Formula & Symmetry & Method & Result \\
\hline
BaCu$_{2}$RhF$_{8}$ & C2/m, monoclinic & r²SCAN+U & Cu NQCC (absolute value) 35.3 MHz; Cu NQR frequency ν$_{NQR}$ (highest line) 17.6 MHz; Rh-site V$_{zz}$ 4.27 ×10²¹ V/m²; Rh quadrupolar asymmetry parameter η$_{Q}$ 0.30 \\
Ca$_{2}$Mg$_{6}$Zn & C2/m, monoclinic & r2SCAN meta-GGA & Zn NQCC (absolute value) 5.78 MHz; Zn NQR frequency ν$_{NQR}$ (highest line) 1.63 MHz \\
Na2[B(OH)4]Cl & P4/nmm & r2SCAN meta-GGA & Cl NQCC (absolute value) 2.25 MHz; Cl NQR frequency ν$_{NQR}$ (highest line) 1.12 MHz \\
BaEuSn & Pnma, orthorhombic & r2SCAN meta-GGA & Eu NQCC (absolute value) 63.7 MHz; Eu NQR frequency ν$_{NQR}$ (highest line) 19.1 MHz; Sn-site V$_{zz}$ -1.76 ×10²¹ V/m²; Sn quadrupolar asymmetry parameter η$_{Q}$ 0.88 \\
V$_{2}$InC & R$\bar{3}$m, rhombohedral & r2SCAN meta-GGA & In NQCC (absolute value) 408 MHz; In NQR frequency ν$_{NQR}$ (highest line) 68.0 MHz; C-site V$_{zz}$ 0.24 ×10²¹ V/m²; C quadrupolar asymmetry parameter η$_{Q}$ 0.14 \\
Ca2Ni2Ge & C2/c & r2SCAN meta-GGA & Ni NQCC (absolute value) 13.8 MHz; Ni NQR frequency ν$_{NQR}$ (highest line) 7.79 MHz; Ge-site V$_{zz}$ -5.34 ×10²¹ V/m²; Ge quadrupolar asymmetry parameter η$_{Q}$ 0.35; Ge NQCC (absolute value) 25.3 MHz; Ge NQR frequency ν$_{NQR}$ (highest line) 4.17 MHz \\
Au5ZnIn & Cmcm & r2SCAN meta-GGA & In NQCC (absolute value) 236 MHz; In NQR frequency ν$_{NQR}$ (highest line) 39.0 MHz \\
LaZnInS$_{3}$ & Pnma, orthorhombic & r2SCAN meta-GGA & Zn NQCC (absolute value) 12.8 MHz; Zn NQR frequency ν$_{NQR}$ (highest line) 3.51 MHz; In-site V$_{zz}$ -2.57 ×10²¹ V/m²; In quadrupolar asymmetry parameter η$_{Q}$ 0.10; In NQCC (absolute value) 48.0 MHz; In NQR frequency ν$_{NQR}$ (highest line) 7.99 MHz \\
ScGeSe & P4/nmm, tetragonal & r2SCAN meta-GGA & Ge NQCC (absolute value) 55.2 MHz; Ge NQR frequency ν$_{NQR}$ (highest line) 9.20 MHz; Se-site V$_{zz}$ -3.35 ×10²¹ V/m²; Se quadrupolar asymmetry parameter η$_{Q}$ 0.00 \\
CuMnIn$_{2}$Se$_{4}$ & I$\bar{4}$2m, tetragonal & r²SCAN+rVV10 & Mn NQCC (absolute value) 19.1 MHz; Mn NQR frequency ν$_{NQR}$ (highest line) 5.73 MHz; In-site V$_{zz}$ -1.37 ×10²¹ V/m²; In quadrupolar asymmetry parameter η$_{Q}$ 0.00; In NQCC (absolute value) 25.6 MHz; In NQR frequency ν$_{NQR}$ (highest line) 4.26 MHz \\
RbNiNpS4 & P21/m & r2SCAN meta-GGA & Ni NQCC (absolute value) 22.6 MHz; Ni NQR frequency ν$_{NQR}$ (highest line) 12.4 MHz \\
Y$_{3}$ONTe$_{2}$ & Pnma, orthorhombic & r2SCAN meta-GGA & N NQCC (absolute value) 0.712 MHz; N NQR frequency ν$_{NQR}$ (highest line) 0.574 MHz \\
C14H19CrNO2S2 & P-1 & r²SCAN+rVV10 & Cr NQCC (absolute value) 15.4 MHz; Cr NQR frequency ν$_{NQR}$ (highest line) 7.97 MHz \\
Y$_{2}$ScZrP$_{4}$ & P2/m, monoclinic & r2SCAN meta-GGA & Zr NQCC (absolute value) 4.50 MHz; Zr NQR frequency ν$_{NQR}$ (highest line) 1.30 MHz \\
Sr$_{3}$Ag$_{2}$Fe$_{2}$O$_{5}$S$_{2}$ & I4/mmm, tetragonal & r2SCAN meta-GGA & S NQCC (absolute value) 11.3 MHz; S NQR frequency ν$_{NQR}$ (highest line) 5.66 MHz \\
LiV$_{2}$O$_{6}$H & C2/c, monoclinic & r2SCAN meta-GGA & V NQCC (absolute value) 4.25 MHz; V NQR frequency ν$_{NQR}$ (highest line) 0.879 MHz; H-site V$_{zz}$ 0.64 ×10²¹ V/m²; H quadrupolar asymmetry parameter η$_{Q}$ 0.22; H NQCC (absolute value) 0.044 MHz; H NQR frequency ν$_{NQR}$ (highest line) 0.035 MHz \\